First-principles data

r2SCAN predicts that La2Hf3NTe2 (I4/mmm) has a volume of the unit cell of 795.5 Å³ and a number of formula units Z of 4. PBE+U predicts that Li4Cr3ZnO8 (R-3m) has a volume of the unit cell (hexagonal axes) of 441.6 Å³, a number of formula units Z of 3 and a volume per atom of 9.200 Å³. PBEsol gives GeTiO3 (Pm-3m) a volume of the unit cell of 56.51 Å³, a number of formula units Z of 1 and a volume per atom of 11.30 Å³. r2SCAN predicts that YCo2RuGa4 (R-3m) has a volume of the unit cell (hexagonal axes, Z = 3) of 372.0 Å³. PET-MAD-S 1.6 (machine-learned potential) gives HfZr2CN2 (P-3m1) a volume of the unit cell of 74.22 Å³, a number of atoms in the cell of 6 and a volume per atom of 12.37 Å³. PBE+U predicts that TlCdFeF6 (P-31c) has a volume of the unit cell (18 atoms) of 283.7 Å³. vdW-DF-C09 predicts that AlBNSb (Pmm2) has a volume of the unit cell (8 atoms) of 128.8 Å³. PBE+D3(BJ) predicts that ordered InSe0.5S0.5 (P3m1) has a volume of the unit cell of 221.6 Å³ and a number of atoms in the cell of 8.